DFT results

monoclinic ScAsTe3(001) [No. 11] | r2SCAN+rVV10 | surface IP: 5.20 eV
trigonal BaBePH [No. 156] | PET-MAD-S 1.6 (machine-learned potential) (remark: without LO-TO splitting) | highest-frequency Γ mode without LO–TO splitting: 1548 1/cm